Computed values

With r²SCAN, we obtain for Pd3HfSc in C2/m a cell volume per atom of 17.2 A^3/atom.

Calculations on zinc-blende beryllium telluride with HSE06+D3 yield a cell volume per atom of 21.3 A^3/atom.

Calculations on LuCuTe2 in R-3m with r²SCAN yield a cell volume per atom of 25.8 A^3/atom.

Calculations on Bi2CrHf6 in P-62m with r²SCAN yield a cell volume per atom of 21.9 A^3/atom.